DFT results

Calculations on MgBe2Cl6 in #5 with r2SCAN+rVV10 yield a magnetic moment of 0.00 μB per formula unit.
Calculations on La2CuNiO6 in #2 with r2SCAN+U yield a magnetic moment of 0.00 μB/formula unit.